Calculations on NbMo2Si6 [C222] with PET-MAD-S 1.6 (machine-learned potential) yield a lowest zone-center optical phonon frequency (negative if imaginary) of 184.8 cm⁻¹.
Calculations on Cd2ZnS2Te [P3m1] with HSE06 yield a theoretical largest gap near EF of 0.549 eV and a theoretical E_LUMO − E_HOMO of 0.549 eV.